SOGGA gives trigonal SrMg2P2 (#164) a unit cell volume (Z = 1) of 112.9 Å³ and a volume per atom of 22.59 Å³.